Compound	Symmetry	Functional	Result
calcium tungsten oxide	No. 141	GGA-PBE	conventional cell volume (Z = 4) 372.7 Å³
CsTlCdF₆	No. 74	r2SCAN meta-GGA	conventional cell volume (36 atoms) 736.2 Å³